At the r²SCAN+rVV10 level, ordered Ba0.5Ca0.5RhGe (P4mm) shows a DOS(EF) of 0.52 per eV per atom.